{"formula": "Hg2Rb3Cl7", "sg": "I4/mmm, #139", "xc": "r2SCAN+rVV10", "energy above the hull (EAH) [meV per atom]": 28, "cohesive energy (E_coh) [eV/atom]": 2.68, "calculated density [g/cm3]": 4.13, "DFT+SOC formation energy [eV/atom]": -1.579}
{"formula": "BiAuRb2", "sg": "Cmcm, #63", "xc": "r2SCAN+rVV10", "energy above the hull (EAH) [meV per atom]": 0.0, "cohesive energy (E_coh) [eV/atom]": 2.49, "calculated density [g/cm3]": 6.28, "DFT+SOC formation energy [eV/atom]": -0.463}
{"formula": "Er2SmRb3S6", "sg": "C2/m, #12", "xc": "r2SCAN+rVV10", "remark": "4f levels left out", "energy above the hull (EAH) [meV per atom]": 3, "calculated density [g/cm3]": 4.80}
{"formula": "ZrCaLi2S4", "sg": "P2/m, #10", "xc": "r²SCAN", "energy above the hull (EAH) [meV per atom]": 50, "cohesive energy (E_coh) [eV/atom]": 4.71, "calculated density [g/cm3]": 2.92}
{"formula": "NaBiZnTe3", "sg": "P21/m", "xc": "r2SCAN+rVV10", "energy above the hull (EAH) [meV per atom]": 64, "cohesive energy (E_coh) [eV/atom]": 2.69, "calculated density [g/cm3]": 5.89, "DFT+SOC formation energy [eV/atom]": -0.498}
{"formula": "MoK2OCl5", "sg": "Pnma, #62", "xc": "r2SCAN+U+rVV10", "energy above the hull (EAH) [meV per atom]": 0.0, "calculated density [g/cm3]": 2.79}
{"formula": "InLa2TlO6", "sg": "P2_1/c, #14", "xc": "r²SCAN", "energy above the hull (EAH) [meV per atom]": 23, "cohesive energy (E_coh) [eV/atom]": 5.45, "calculated density [g/cm3]": 7.86, "DFT+SOC formation energy [eV/atom]": -2.501}
{"formula": "InCoLiF6", "sg": "P4_2nm, #102", "xc": "r2SCAN+U", "energy above the hull (EAH) [meV per atom]": 7, "calculated density [g/cm3]": 4.54}
{"formula": "Prussian blue analogue K2NiFeC6N6", "xc": "r²SCAN", "energy above the hull (EAH) [meV per atom]": 87, "cohesive energy (E_coh) [eV/atom]": 5.47, "calculated density [g/cm3]": 2.21}
{"formula": "PaCuKSe3", "sg": "Cmcm, #63", "xc": "r2SCAN+rVV10", "energy above the hull (EAH) [meV per atom]": 0.0, "cohesive energy (E_coh) [eV/atom]": 4.69, "calculated density [g/cm3]": 5.98, "DFT+SOC formation energy [eV/atom]": -1.353}
{"formula": "FeMgNaF6", "sg": "P321, #150", "xc": "r2SCAN+U", "energy above the hull (EAH) [meV per atom]": 5, "calculated density [g/cm3]": 3.29}
{"formula": "RaNa4Sb2", "sg": "R-3m, #166", "xc": "r2SCAN+rVV10", "energy above the hull (EAH) [meV per atom]": 4, "cohesive energy (E_coh) [eV/atom]": 2.42, "calculated density [g/cm3]": 4.15, "DFT+SOC formation energy [eV/atom]": -0.737}
{"formula": "MnNi4Li5O10", "sg": "P-1, #2", "xc": "r2SCAN+U", "energy above the hull (EAH) [meV per atom]": 26, "calculated density [g/cm3]": 4.74}
{"formula": "CrEuF6", "sg": "Fm-3m, #225", "xc": "r2SCAN+U", "energy above the hull (EAH) [meV per atom]": 59, "calculated density [g/cm3]": 3.73}
{"formula": "CoIn2Te4", "sg": "I-42m", "xc": "r2SCAN+rVV10", "energy above the hull (EAH) [meV per atom]": 43, "cohesive energy (E_coh) [eV/atom]": 3.20, "calculated density [g/cm3]": 5.72, "DFT+SOC formation energy [eV/atom]": -0.293}
{"formula": "Rb2PrNpO6", "sg": "Fm-3m", "xc": "r²SCAN", "remark": "4f levels left out", "energy above the hull (EAH) [meV per atom]": 20, "calculated density [g/cm3]": 6.25}
{"formula": "Fr2RbVF6", "sg": "R-3m", "xc": "r2SCAN+U", "energy above the hull (EAH) [meV per atom]": 0.0, "calculated density [g/cm3]": 5.73, "DFT+SOC formation energy [eV/atom]": -3.145}
{"formula": "NaEuP3O9", "sg": "P-1", "xc": "r²SCAN", "energy above the hull (EAH) [meV per atom]": 15, "cohesive energy (E_coh) [eV/atom]": 5.38, "calculated density [g/cm3]": 3.72}
{"formula": "Rb2Mg5Sb4", "sg": "Cmcm", "xc": "r2SCAN+rVV10", "energy above the hull (EAH) [meV per atom]": 0.0, "cohesive energy (E_coh) [eV/atom]": 2.65, "calculated density [g/cm3]": 3.88, "DFT+SOC formation energy [eV/atom]": -0.656}
{"formula": "CsAs2S4", "sg": "P-1", "xc": "r2SCAN+rVV10", "energy above the hull (EAH) [meV per atom]": 22, "cohesive energy (E_coh) [eV/atom]": 3.27, "calculated density [g/cm3]": 3.69}
{"formula": "SnIrU", "sg": "P-62m, #189", "xc": "r²SCAN", "energy above the hull (EAH) [meV per atom]": 0.0, "cohesive energy (E_coh) [eV/atom]": 5.95, "calculated density [g/cm3]": 14.16, "DFT+SOC formation energy [eV/atom]": -0.675}
{"formula": "Bi2AgS3F", "sg": "P2_1/m, #11", "xc": "r²SCAN", "energy above the hull (EAH) [meV per atom]": 48, "cohesive energy (E_coh) [eV/atom]": 3.19, "calculated density [g/cm3]": 6.97, "DFT+SOC formation energy [eV/atom]": -0.639}
{"formula": "CoBaF5", "sg": "C2/m, #12", "xc": "r2SCAN+U", "energy above the hull (EAH) [meV per atom]": 36, "calculated density [g/cm3]": 5.03}
{"formula": "Cr4Si4O13", "sg": "P-1", "xc": "r2SCAN+U", "energy above the hull (EAH) [meV per atom]": 110, "calculated density [g/cm3]": 3.77}